Computed values

orthorhombic YSc<sub>2</sub>Ni<sub>4</sub>Si<sub>4</sub> (space group Immm, No. 71)
functional: r²SCAN
CIELAB lightness L*: 75
color coordinate a*: -2
b* value: 1
metric chroma C*<sub>ab</sub>: 2